Simulation summary

r2SCAN gives cubic AuMgY4 (F-43m) a magnetic moment on the magnesium atom of 0.04 μB.

r2SCAN gives tetragonal Ag3Y2 (I4/mmm) a density ρ of 7.46 g cm⁻³, an energy relative to competing phases of 18 meV per atom and a DOS at the Fermi level of 0.63 per eV per atom.

optB88-vdW predicts that orthorhombic BaGaPtSn2 (Imm2) has a formation energy per atom of -0.63 eV atom⁻¹.

r2SCAN gives monoclinic HfNb (P21/m) an Im ε_inter at ħω = 0.5 eV of 122, an Im ε_inter at ħω = 0.75 eV of 74, an Im ε_inter at ħω = 1 eV of 52, an Im ε_inter at ħω = 1.25 eV of 36, an Im ε_inter at ħω = 1.5 eV of 26 and an Im ε_inter at ħω = 2 eV of 15.

r2SCAN gives FeRh4CuIn2 (P4/mmm) (remark: metallic, and in good metals electrons carry most of the heat) a B/G of 2.61, a longitudinal sound velocity vL of 5.17 km s⁻¹, a vt of 2.60 km s⁻¹, a mean sound speed of 2.92 km s⁻¹, a θD of 354 K and a lower limit of lattice thermal conductivity of 0.96 W/(m K).

r2SCAN+U shifted to the HSE06 gap gives monoclinic AgF9K3Ni2 (C2/m) a refractive index for 589 nm light polarised at an angle of 40° to the a-axis of 1.69, a refractive index at 589 nm for light polarized along b of 2.10 and an index of refraction at 589 nm for light polarized 43° from the c-axis of 2.22.

PBEsol gives monoclinic S2Si (C2) (remark: doubtful: it relaxed to a cell whose proportions differ from the given one's by over 8%) a theoretical widest DOS gap near the Fermi level EF of 2.236 eV and a theoretical energy separation between the highest filled and lowest empty states of 2.236 eV.

HSE06 predicts that orthorhombic Cl2OOs (Immm) has a largest magnitude of the magnetisation integrated over one Os-centred atomic sphere of 0.59 μB.

r2SCAN+rVV10 gives monoclinic AuCuGeSe3 (P21/c) a magnetic moment of 0.00 Bohr magnetons per atom.

HSE06 gives a Se_{As} center in orthorhombic As3Ge3Rb (Pnma) (4c site (0.12, 0.25, 0.42)) a (+1/-1) defect level above the top of the valence band of 0.89 eV and a (+1/-1) defect level below the bottom of the conduction band of 0.33 eV.

r2SCAN+rVV10 gives rhombohedral Na3S3SeTa (R3m) an absolute value of eQV_zz/h at the sulfur nucleus of 1.11 MHz and a S NQR frequency ν_NQR (highest line) of 0.570 MHz.

r2SCAN gives tetragonal AuCoTi4 (P4/mmm) (remark: metallic, and in good metals electrons carry most of the heat) a B/G of 2.10, a longitudinal sound velocity vL of 5.46 km s⁻¹, a vt of 2.95 km s⁻¹, a mean sound speed of 3.29 km s⁻¹, a θD of 392 K and a lower limit of lattice thermal conductivity of 1.0 W/(m K).